Sr4MoWCr2O12 [I4/mmm]; MACE-MPA-0 (machine-learned potential) (remark: not the ground state); unit cell volume (40 atoms): 515.8 Å³
orthorhombic Tm3S4 [Pmmm]; r²SCAN+rVV10; unit cell volume (7 atoms): 157.3 Å³
tetragonal KTaTeO6 [P4_1]; HSE06; unit cell volume (Z = 4): 539.6 Å³
orthorhombic KCuPtS3 [Cmcm]; r2SCAN; unit cell volume: 493.4 Å³; number of atoms in the cell: 24; volume per atom: 20.56 Å³
monoclinic PbPt(PO4)2 [C2/m]; r2SCAN; unit cell volume (Z = 2): 310.1 Å³
tetragonal ordered Sn0.25Si0.75 [P-4m2]; PET-OMAD-S (machine-learned potential); unit cell volume: 92.77 Å³; number of atoms in the cell: 4
Ce3CuZn2Al3 [P-62m]; PBE; unit cell volume (Z = 1): 188.3 Å³; volume per atom: 20.92 Å³
tetragonal Rb2FeF6 [I4/mmm]; PBE; unit cell volume (18 atoms): 334.4 Å³
Zn2ScAl3O8 [R-3m]; SevenNet-0 (machine-learned potential); unit cell volume (hexagonal axes): 434.2 Å³; number of atoms in the cell: 42; volume per atom: 10.34 Å³
tetragonal FeCo3Ga4 [P4/mmm]; rVV10 (remark: doubtful); unit cell volume: 98.78 Å³; number of formula units Z: 1
Zr3As2 [Pnma]; r2SCAN; unit cell volume (Z = 4): 404.2 Å³
hexagonal MgCr6Al2GaAs3 [P-6m2]; PET-OMAD-S (machine-learned potential); unit cell volume (Z = 1): 178.0 Å³; volume per atom: 13.69 Å³
ScAlF6 [Fm-3m]; r2SCAN; unit cell volume: 443.5 Å³; number of formula units Z: 4
trigonal SiGe11 [P3m1]; Tersoff (force field); unit cell volume (12 atoms): 268.7 Å³
trigonal Ni9AgAu2C3 [P-3m1]; SevenNet-0 (machine-learned potential); unit cell volume (Z = 1): 170.6 Å³
monoclinic Ti6C5 [C2/m]; r2SCAN; unit cell volume (Z = 2): 242.9 Å³
rhombohedral BAl5N6 [R32]; PET-OMAD-S+D3(BJ) (machine-learned potential); unit cell volume (hexagonal axes, 36 atoms): 334.3 Å³; volume per atom: 9.287 Å³
trigonal NbMo5N3 [P3m1]; HSE12s; unit cell volume (Z = 1): 106.9 Å³
tetragonal HfAu [P4/nmm]; rVV10; unit cell volume: 80.04 Å³; number of atoms in the cell: 4; volume per atom: 20.01 Å³
cubic NbPtAl [F-43m]; r²SCANh; unit cell volume (Z = 4): 219.2 Å³
tetragonal Mg6CuZn [I4/mmm]; PET-MAD-S 1.6 (machine-learned potential); unit cell volume: 309.7 Å³; number of atoms in the cell: 16
Ga2Te5 [Cmc21]; PET-MAD-S 1.6+D3(BJ) (machine-learned potential); unit cell volume: 897.8 Å³; number of atoms in the cell: 28; volume per atom: 32.07 Å³
CaLaAsS [R3m]; PBEsol; unit cell volume (hexagonal axes, 12 atoms): 310.3 Å³
orthorhombic TiW3 [Ama2]; PBE; unit cell volume (Z = 4): 261.7 Å³
tetragonal V4Mn2Ir5Ru [I4/mmm]; HISS (remark: doubtful); unit cell volume (Z = 2): 340.9 Å³
tetragonal GeSb2S4 [I-4m2]; PBE; unit cell volume: 329.0 Å³; number of atoms in the cell: 14
orthorhombic PbSe (lead selenide) [Cmcm]; GFN1-xTB (tight binding) (remark: doubtful: it relaxed to a cell whose proportions differ from the given one's by over 8%); unit cell volume (Z = 4): 208.0 Å³; volume per atom: 26.00 Å³
tetragonal MgHf2Ir3 [P4/mmm]; HSE06; unit cell volume: 99.74 Å³; number of formula units Z: 1
orthorhombic Ag2GeO3 (silver metagermanate) [Cmc2_1]; MACE-MPA-0 (machine-learned potential); unit cell volume: 361.0 Å³; number of formula units Z: 4; volume per atom: 15.04 Å³
DyRh5Si3 [P63/m]; r2SCAN; unit cell volume: 801.4 Å³; number of atoms in the cell: 54
DyPd2Pb [Fm-3m]; MACE-MPA-0 (machine-learned potential); unit cell volume (Z = 4): 329.6 Å³
orthorhombic RuCoAl2 [Cmmm]; LDA; unit cell volume: 193.0 Å³; number of formula units Z: 4; volume per atom: 12.06 Å³